Calculated properties

r2SCAN+rVV10 run on BiGeSe₄ (P2₁/c, #14) finished: cell volume V = 715.4 Å³, number of atoms in the cell = 24
MEAM (force field) run on MnCo₂Fe (P4/mmm, #123) finished: cell volume V (4 atoms) = 45.80 Å³
r²SCAN run on LaAuSi3 (I4mm) finished: cell volume V = 191.8 Å³, number of formula units Z = 2, volume per atom = 19.18 Å³
r²SCAN run on GaScSb₂S₆ (Pm, #6) (remark: doubtful: it relaxed to a cell whose proportions differ from the given one's by over 8%) finished: cell volume V = 261.0 Å³, number of atoms in the cell = 10
GGA-PBE run on Ag₂CuMg₃Pr₃ (P6̄2m, #189) finished: cell volume V = 225.1 Å³, number of formula units Z = 1, volume per atom = 25.01 Å³
GGA-PBEsol run on LaAu3 (P63/mmc) finished: cell volume V (8 atoms) = 172.9 Å³
optB88-vdW run on B2 CsI finished: cell volume V (Z = 1) = 96.49 Å³
GGA-PBEsol run on MnP-type ZrTe (Pnma) finished: cell volume V = 189.8 Å³, number of formula units Z = 4